Calculated properties

elpasolite Cs2LiYCl6 in Fm-3m
functional: r²SCAN+rVV10
unit cell volume: 1120 Å³
number of formula units Z: 4

PtNiCu2Al6 in P3m1
functional: DFT-PBEsol
cell volume (10 atoms): 147.3 Å³
volume per atom: 14.73 Å³

LiLuO2 in I4_1/amd
functional: DFT-r2SCAN
volume of the unit cell: 191.2 Å³
number of formula units Z: 4
volume per atom: 11.95 Å³

Mo2IrB6 in Cmcm
functional: DFT-PBE
unit cell volume (36 atoms): 337.7 Å³
volume per atom: 9.380 Å³

Ca5GeP2 in P6_3/mmc
functional: DFT-r2SCAN
cell volume: 455.7 Å³
number of atoms in the cell: 16

Sc2InN3 in C2/c
functional: SevenNet-0 (machine-learned potential)
unit cell volume (Z = 4): 286.9 Å³

Mn2O3 in R-3
functional: r²SCAN+U
cell volume V (hexagonal axes): 308.1 Å³
number of formula units Z: 6

MnFe2Pt2Co7 in Pmm2
functional: MACE-MPA-0 (machine-learned potential)
volume of the conventional unit cell (12 atoms): 146.8 Å³

BaCdOSe in Cmcm
functional: DFT-PBEsol
volume of the conventional unit cell (Z = 4): 363.5 Å³
volume per atom: 22.72 Å³

Tl2SrHfS4 in C2/c
functional: r²SCAN+rVV10
unit cell volume (32 atoms): 819.8 Å³
volume per atom: 25.62 Å³

NiPtZn3 in C2/c
functional: DFT-r2SCAN
cell volume V (Z = 4): 262.6 Å³

AuCu3-type NdPt3
functional: DFT (LDA)
cell volume V (4 atoms): 69.24 Å³

NbVZn4 in P6_3/mmc
functional: DFT-PBE
unit cell volume (24 atoms): 352.1 Å³

Zr3Te2Se in C2/m
functional: rev-vdW-DF2
unit-cell volume: 564.6 Å³
number of atoms in the cell: 24

KCsAl2Si2 in P4mm
functional: SevenNet-0 (machine-learned potential)
remark: doubtful: it relaxed to a cell whose proportions differ from the given one's by over 8%
unit cell volume: 191.4 Å³
number of formula units Z: 1
volume per atom: 31.89 Å³

LuScTi2O7 in C2
functional: DFT-r2SCAN
volume of the unit cell: 301.8 Å³
number of atoms in the cell: 22

HfZrTi2O8 in P2
functional: PET-OMat-S (machine-learned potential)
conventional cell volume: 139.1 Å³
number of formula units Z: 1

Ca2TiSnPN3 in Pm
functional: DFT-PBEsol
volume of the unit cell: 117.1 Å³
number of atoms in the cell: 8
volume per atom: 14.64 Å³

Ti6InPb in Pm-3
functional: DFT (LDA)
conventional cell volume: 136.3 Å³
number of atoms in the cell: 8
volume per atom: 17.04 Å³

Ti2Zn5Rh in I4/mmm
functional: DFT-PBE
volume of the unit cell: 233.7 Å³
number of formula units Z: 2
volume per atom: 14.61 Å³

HfZrTi2Ni2Ru2 in P-4m2
functional: SevenNet-l3i5 (machine-learned potential)
conventional cell volume (8 atoms): 126.0 Å³

Cd6Hg2MgZnTe10 in Pm
functional: PET-MAD-S 1.6 (machine-learned potential)
unit cell volume: 688.2 Å³
number of formula units Z: 1

PdRuIrNiSi8 in P2/m
functional: DFT-r2SCAN
cell volume: 176.9 Å³
number of atoms in the cell: 12
volume per atom: 14.75 Å³

Ti2NbAl9 in Fmmm
functional: BEEF-vdW
volume of the conventional unit cell (48 atoms): 762.7 Å³

ordered Zr0.5Ti0.5O2 in P2_1/m
functional: LDA+U
cell volume V: 222.1 Å³
number of atoms in the cell: 12
volume per atom: 18.51 Å³

Ga4PAsSb2 in R3m
functional: DFT (LDA)
unit-cell volume (hexagonal axes): 583.7 Å³
number of formula units Z: 3

ZnIn2SnAs4 in I-42m
functional: DFT-HSE06
volume of the unit cell: 429.4 Å³
number of atoms in the cell: 16

V2Cu3Pd3 in Fmmm
functional: DFT-HSE06
volume of the conventional unit cell: 457.4 Å³
number of atoms in the cell: 32

MgFeO3 in R3
functional: DFT-r2SCAN
volume of the conventional unit cell (hexagonal axes): 293.1 Å³
number of formula units Z: 6

TaNb2N3 in P4/mmm
functional: MACE-MPA-0 (machine-learned potential)
unit cell volume: 77.45 Å³
number of atoms in the cell: 6

CuAu-ordered Ga2SbAs
functional: DFT-PBEsol
cell volume V: 102.2 Å³
number of formula units Z: 1

BaSi2 in P4332
functional: DFT-HSE06
cell volume: 302.2 Å³
number of atoms in the cell: 12